Computed values

SrBa2SeO6 (space group #225) by r2SCAN meta-GGA → volume of the conventional unit cell (Z = 4) 590.0 Å³
AlPt2V (space group #225) by SCAN+rVV10 → volume of the conventional unit cell 230.1 Å³, number of formula units Z 4